Computed values

compound, symmetry, functional, result
Ni9ZnSn2, P4/mmm, r2SCAN meta-GGA, energy above hull (E_hull) 18 meV/atom; cohesive energy per atom 4.27 eV per atom; DOS at the Fermi level 0.63 per eV per atom; bare Sommerfeld coefficient 17.6 mJ/(mol K²); calculated density 9.54 g/cm³; SOC-corrected formation energy -0.113 eV per atom
YNbSi, I4/mmm, r2SCAN meta-GGA, energy above hull (E_hull) 39 meV/atom; cohesive energy per atom 5.75 eV per atom; DOS at the Fermi level 0.63 per eV per atom; bare Sommerfeld coefficient 4.44 mJ/(mol K²); calculated density 5.61 g/cm³